Task: estimate the r²SCAN result for AgCr8Mn3S16 [No. 160].
Answer: conventional cell volume (hexagonal axes) 1558 Å³ and number of formula units Z 3

Q: What does EAM (force field) give for Al8NiPd7 [No. 146]?
A: The unit cell volume (hexagonal axes, 48 atoms) is 762.4 Å³ and the volume per atom is 15.88 Å³.

Task: estimate the r2SCAN+rVV10 result for Br6KNpSr [No. 163].
Answer: cell volume (Z = 2) 685.3 Å³ and volume per atom 38.07 Å³

Task: estimate the SevenNet-l3i5+D3(BJ) (machine-learned potential) result for BiNaO3 [No. 167].
Answer: unit cell volume (hexagonal axes, Z = 6) 407.2 Å³ and volume per atom 13.57 Å³

Q: What does r²SCAN give for Nb3Se4 [No. 176]?
A: The volume of the unit cell (Z = 2) is 308.3 Å³ and the volume per atom is 22.02 Å³.

Task: estimate the r²SCAN result for CuZn2P2O8 [P-1].
Answer: unit cell volume (13 atoms) 143.7 Å³

Q: What does r2SCAN+rVV10 give for K3Mg2NaO8Si2 [No. 81]?
A: The unit cell volume is 220.6 Å³ and the number of atoms in the cell is 16.

Q: What does r²SCAN give for Li3O4Ta [No. 13]?
A: The conventional cell volume (Z = 6) is 446.4 Å³.

Q: What does r2SCAN0 give for honeycomb IrLi2O3?
A: The unit cell volume is 215.3 Å³ and the number of atoms in the cell is 24.

Q: What does rev-vdW-DF2 give for BaBi4Cu2 [No. 65]?
A: The volume of the unit cell is 394.1 Å³ and the number of atoms in the cell is 14.

Q: What does LDA give for O6Si2Sn [No. 5]?
A: The cell volume V is 226.3 Å³, the number of formula units Z is 2 and the volume per atom is 12.57 Å³.

Task: estimate the LDA result for AgMgPt [No. 74].
Answer: unit cell volume (Z = 4) 207.6 Å³

Q: What does r2SCAN+rVV10 give for SrY2Te4 [R-3m]?
A: The unit cell volume (hexagonal axes) is 740.0 Å³, the number of formula units Z is 3 and the volume per atom is 35.24 Å³.

Task: estimate the r²SCAN result for CdSTe2Zn2 [No. 8].
Answer: volume of the conventional unit cell 326.4 Å³ and number of atoms in the cell 12

Q: What does rev-vdW-DF2 give for Al2Se2Te [No. 160]?
A: The unit cell volume (hexagonal axes) is 352.7 Å³ and the number of formula units Z is 3.

Task: estimate the r²SCAN result for ReTc2Ti3 [No. 123].
Answer: unit cell volume (6 atoms) 88.92 Å³